DFT results

At the DFT-HSE06 level, BiGeTe3 (R-3, rhombohedral) shows a theoretical band gap of 0.89 eV. According to r2SCAN+U, LiCrB2O6H (C2, monoclinic) has a theoretical band gap of 0.36 eV. According to DFT-HSE06, Sc4N2Se3 (C2/m, monoclinic) has a theoretical band gap of 2.29 eV. At the HSE06+D3(BJ) level, a sheet of SbSeCl (P2_1/m, monoclinic) (3-layer stack) shows a theoretical band gap of 1.53 eV. At the DFT-r2SCAN level, Ti6WFe5 (Immm) shows a theoretical band gap of 0.00 eV. At the DFT-r2SCAN level, PbRaSe2 (R-3m, rhombohedral) shows a theoretical band gap of 1.82 eV. According to DFT-r2SCAN, Ag2KAsO4 (I-42m, tetragonal) has a theoretical band gap of 0.63 eV. According to DFT-HSE06, Rh2ScAc3O9 (P-3m1, trigonal) has a theoretical band gap of 2.97 eV.